{"compound": "Se3TeZn4", "space_group": "I-42m", "method": "QSGW with the vertex", "quasiparticle band gap from QSGW including vertex corrections [eV]": 2.80, "lowest direct QP bandgap (QSGW incl. vertex correction) [eV]": 2.80}